Simulation summary

Compound & Space group & Case & Theory & Result \\
\hline
cubic ordered GaSb$_{0.25}$As$_{0.75}$ & P$\bar{4}$3m & Sb$_{\mathrm{i}}$ defect, growth conditions giving the lowest defect formation energy & r2SCAN+rVV10 with HSE06 band edges & energy of formation for net charge +3 with the electron chemical potential at the VBM 3.73 eV; energy of formation for net charge +2 with the electron chemical potential at the VBM 3.53 eV; energy of formation for net charge +1 with the electron chemical potential at the VBM 3.27 eV \\
Mg30ZnFeO32 & P4/mmm & - & hybrid DFT (HSE06) & largest unsigned sphere-projected magnetic moment among iron sites 3.47 μB \\